Simulation summary

CaGeS$_{2}$ in Pmc2$_{1}$ by HSE06 hybrid DFT -> calculated minimum vertical gap between the valence and conduction bands 1.06 eV, calculated band gap with SOC 1.06 eV
ThTeSe2 in P21/m, carriers: both by HSE06 with spin-orbit coupling where it matters, averaged at 300 K, over all directions -> ⟨m$_{h}$*⟩ (HSE06) 0.89 m₀
Hf$_{2}$AuO$_{5}$ in P2$_{1}$/c by r2SCAN+U -> magnetic moment 0.0 μB/atom
Mn$_{2}$Ag$_{5}$F$_{12}$ in C2/m by HSE06 hybrid DFT -> max abs(m) in Mn atomic spheres 3.27 Bohr magnetons, max abs(m) in Ag atomic spheres 0.58 Bohr magnetons
(11-1)-oriented Ti$_{4}$FeS$_{8}$ surface in C2/m by r2SCAN meta-GGA -> workfunction 5.0 eV
Hg2BrF in Cm by r2SCAN+rVV10 -> m$_{e}$* at 4° from the (100) plane normal 0.35 m₀, electron effective mass along b 0.86 m₀, m$_{e}$* at 4° from c 0.87 m₀
orthorhombic Rb$_{2}$Se$_{3}$(110)/cubic Si(111) junction by r2SCAN+rVV10 -> minimum atom–atom distance between film and substrate 2.36 angstrom
Ba2NiSb2 in Ibam by r2SCAN+rVV10 -> avg. Bader charge (Ba) 1.24 e, avg. Bader charge (Ni) -0.23 e, avg. Bader charge (Sb) -1.12 e
Al$_{2}$S$_{2}$Te in I4$_{1}$md by PET-MAD-S 1.6 (machine-learned potential) -> G$_{H}$ 23.81 GPa, VRH Young's modulus 57.19 GPa, elastic stiffness c11 72.98 GPa, elastic stiffness c12 11.30 GPa, elastic stiffness c13 15.73 GPa, elastic stiffness c33 56.54 GPa
ordered CaMg$_{0.5}$Zn$_{3.5}$ in P-4m2 by r2SCAN meta-GGA -> absorption cross section per unit volume of a small sphere in water from 400 to 700 nm 24 μm²/μm³, absorption cross section per unit volume of a small sphere in water from 700 to 1350 nm 2.8 μm²/μm³
In$_{9}$Ni$_{2}$Ca in P6/mmm by r2SCAN meta-GGA -> absorption cross section per unit volume of a small sphere in water from 400 to 700 nm 12 μm²/μm³, absorption cross section per unit volume of a small sphere in water from 700 to 1350 nm 2.9 μm²/μm³
In$_{6}$Mg$_{5}$Sr in Cmmm by r2SCAN meta-GGA -> interband contribution to ε$_{2}$ at 3 eV 9.0, interband contribution to ε$_{2}$ at 5 eV 1.7
ordered LaIn$_{1.5}$Ga$_{0.5}$ in Pmm2 by r2SCAN meta-GGA -> average interband contribution to Im(ε) in the 800–2500 nm range 19
CrLaSbO$_{6}$ in Cc by r2SCAN+U -> 1D u$_{rms}$(La) at 0 K 0.036 angstrom, 1D u$_{rms}$(Cr) at 0 K 0.037 angstrom, 1D u$_{rms}$(Sb) at 0 K 0.031 angstrom, 1D u$_{rms}$(O) at 0 K 0.057 angstrom
Ag$_{2}$SrSiSe$_{4}$ in I-42m by SevenNet-0 (machine-learned potential) -> softest optical mode frequency at q = 0 (negative if unstable) -31.79 cm-1
Y2FeIr4P3 in C222 by PBEsol+DMFT -> largest paramagnetic-state d-shell local moment at long times 2.194 Bohr magnetons, largest instantaneous d-shell magnetic moment 2.505 Bohr magnetons
CrP$_{2}$S$_{6}$ in R3 by r2SCAN+rVV10 -> avg. Bader charge (Cr) 1.41 e, avg. Bader charge (P) 1.29 e, avg. Bader charge (S) -0.66 e
hexagonal TaB$_{2}$ by r2SCAN meta-GGA -> elastic stiffness c33 460.6 GPa, elastic stiffness c44 210.3 GPa, isotropic Poisson ratio (VRH) 0.236, aggregate compressional wave velocity V$_{P}$ 6.916 km/s, v$_{t}$ (polycrystal) 4.066 km/s, Debye temperature derived from elastic moduli 641.7 K [measured: Debye temperature 452 K (calorimetric, low temperature, acoustic modes only convention, low-temperature heat capacity)]
a-B$_{54}$C$_{46}$ (at.%, mass density 1.868 g cm⁻³) by r2SCAN+rVV10 (remark: a learned potential made the glass; this method failed its lab check; its conductivities tend to be low) -> Allen-Feldman thermal conductivity at 600 K 1.96 W/(m K)
ordered AgInTe$_{0.5}$Se$_{1.5}$ in C2 by r2SCAN+rVV10 shifted to the HSE06 gap -> RI (long-wavelength limit) 2.83, optical permittivity ε$_{opt}$ 8.03, n at 589 nm 3.05, optical birefringence (λ → ∞) 0.016, birefringence Δn at 589 nm 0.092, threshold energy for direct absorption of 1 per micrometer 1.03 eV
Na2BaMnF6 in R3 by r2SCAN+U shifted to the HSE06 gap -> RI (long-wavelength limit) 1.45, optical permittivity ε$_{opt}$ 2.10, n at 589 nm 1.46, optical birefringence (λ → ∞) 0.009, birefringence Δn at 589 nm 0.009, Abbe number 79
Ca2BiO2(AsO4) in Cmc21, (110) surface, ending in O over CaO by r2SCAN meta-GGA -> γ$_{surf}$ 0.7 J m-2
Co5Ni4Ir in P1 by r2SCAN meta-GGA -> elastic constant C$_{44}$ 108 GPa, elastic constant C$_{55}$ 98.5 GPa, elastic constant C$_{66}$ 76.1 GPa, elastic constant C$_{14}$ 16.7 GPa, elastic constant C$_{15}$ -9.6 GPa, elastic constant C$_{16}$ 2.8 GPa
C12H14CdI2N2 in C2/c by HSE06 hybrid DFT -> calculated band gap E$_{g}$ 4.3 eV